DFT-r2SCAN run on Ag₂Ga₈Mg (space group C2/m) finished: interband ε_2 at 0.5 eV = 143, interband ε_2 at 0.75 eV = 94, interband ε_2 at 1 eV = 63, interband ε_2 at 1.25 eV = 46, interband ε_2 at 1.5 eV = 34, interband ε_2 at 2 eV = 25
PBEsol, at the ground state's structure run on Cs2NaLaI6 (space group Fm-3m) finished: estimated energy separation from the Ce³⁺ 5d state to the conduction band minimum = 0.84 eV